InGeTe (#156) was studied in r²SCAN+rVV10, harmonic, where its maximum phonon frequency (r2SCAN) equals 138 cm-1, its r2SCAN vibrational entropy at 298 K equals 149.1 J/(mol K), its max. imag. phonon freq. (r2SCAN, listed as negative, 0 if none) equals 0 cm-1, its square root of the one-axis MSD of tellurium atoms at 0 K calculated with the r²SCAN functional equals 0.0439 Å, its average vibrational frequency of Te (r2SCAN) equals 81 cm-1 and its ⟨F⟩_Te (r²SCAN) equals 54 N/m.
Within r²SCAN+rVV10, harmonic, Y2Ir2Sn (#15) is found to have a maximum phonon frequency (r2SCAN) of 204 cm-1, a r2SCAN vibrational entropy at 298 K of 203.5 J/(mol K), a max. imag. phonon freq. (r2SCAN, listed as negative, 0 if none) of 0 cm-1, a square root of the one-axis MSD of tin atoms at 0 K calculated with the r²SCAN functional of 0.0349 Å, an average vibrational frequency of Sn (r2SCAN) of 141 cm-1 and a ⟨F⟩_Sn (r²SCAN) of 154 N/m.
CdSnSbAs (#9) was studied in r²SCAN+rVV10, harmonic, where its maximum phonon frequency (r2SCAN) equals 223 cm-1, its r2SCAN vibrational entropy at 298 K equals 168.8 J/(mol K), its max. imag. phonon freq. (r2SCAN, listed as negative, 0 if none) equals 0 cm-1, its average vibrational frequency of Sb (r2SCAN) equals 120 cm-1 and its ⟨F⟩_Sb (r²SCAN) equals 127 N/m.
Tb5Te7 (#12) was studied in r²SCAN+rVV10, harmonic, where its maximum phonon frequency (r2SCAN) equals 171 cm-1, its r2SCAN vibrational entropy at 298 K equals 554 J/(mol K), its max. imag. phonon freq. (r2SCAN, listed as negative, 0 if none) equals 0 cm-1, its square root of the one-axis MSD of tellurium atoms at 0 K calculated with the r²SCAN functional equals 0.04 Å, its average vibrational frequency of Te (r2SCAN) equals 104 cm-1 and its ⟨F⟩_Te (r²SCAN) equals 92 N/m.
Within r²SCAN+rVV10, harmonic, Al4Sb3As (P-43m) is found to have a maximum phonon frequency (r2SCAN) of 360 cm-1, a r2SCAN vibrational entropy at 298 K of 247.2 J/(mol K), a max. imag. phonon freq. (r2SCAN, listed as negative, 0 if none) of 0 cm-1, a square root of the one-axis MSD of antimony atoms at 0 K calculated with the r²SCAN functional of 0.0388 Å, an average vibrational frequency of Sb (r2SCAN) of 123 cm-1 and a ⟨F⟩_Sb (r²SCAN) of 155 N/m.
SnTe2 (#164) was studied in r²SCAN+rVV10, harmonic (remark: relaxed again to a c axis 15% longer than its try's), where its maximum phonon frequency (r2SCAN) equals 188 cm-1, its r2SCAN vibrational entropy at 298 K equals 144.0 J/(mol K) and its largest imaginary phonon frequency from dispersion-corrected r2SCAN (given as negative, 0 if none) equals 0 cm-1.
Within r²SCAN+rVV10, harmonic, BaMgTe2 (#62) is found to have a maximum phonon frequency (r2SCAN) of 290 cm-1, a r2SCAN vibrational entropy at 298 K of 180.8 J/(mol K), a max. imag. phonon freq. (r2SCAN, listed as negative, 0 if none) of 0 cm-1, a square root of the one-axis MSD of tellurium atoms at 0 K calculated with the r²SCAN functional of 0.0424 Å, an average vibrational frequency of Te (r2SCAN) of 88 cm-1 and a ⟨F⟩_Te (r²SCAN) of 69 N/m.
Within r²SCAN+rVV10, harmonic, Ag2MgSiSe4 (#121) is found to have a maximum phonon frequency (r2SCAN) of 437 cm-1, a r2SCAN vibrational entropy at 298 K of 312.0 J/(mol K), a max. imag. phonon freq. (r2SCAN, listed as negative, 0 if none) of 0 cm-1, a square root of the one-axis MSD of silver atoms at 0 K calculated with the r²SCAN functional of 0.0582 Å, an average vibrational frequency of Ag (r2SCAN) of 74 cm-1 and an average spring constant of silver atoms at the r2SCAN level with a dispersion correction of 53.5 N/m.